- Nb-Ti-Mo compound Nb$_{2}$Ti$_{3}$Mo$_{4}$ (space group P-3m1): MACE-MPA-0 (machine-learned potential) unit cell volume (Z = 1) 148.4 Å³